Calculated properties

Au2ZnSnTe4 (I-42m) by DFT-PBEsol => conventional cell volume (16 atoms) 494.5 Å³
ScTiNi2Sn2 (R3m) by DFT-r2SCAN => volume of the conventional unit cell (hexagonal axes) 327.1 Å³, number of formula units Z 3, volume per atom 18.17 Å³
CdI2-type VI2 (P-3m1) by BEEF-vdW => conventional cell volume 106.4 Å³, number of atoms in the cell 3
Ba17Ca9LaO27 (P3m1) by PBE0 => cell volume V 992.5 Å³, number of formula units Z 1, volume per atom 18.38 Å³
TiMoCu2 (P4mm) by EAM (force field) (remark: doubtful: it relaxed to a cell whose proportions differ from the given one's by over 8%) => unit cell volume (4 atoms) 58.47 Å³
MnFeAlO4 (Imma) by r2SCAN+U => unit-cell volume (28 atoms) 293.2 Å³
cubic perovskite CsCdBr3 by PET-OMat-S (machine-learned potential) => volume of the unit cell (Z = 1) 177.6 Å³
Hf2PSe2 (R-3m) by DFT (LDA) => conventional cell volume (hexagonal axes) 310.1 Å³, number of atoms in the cell 15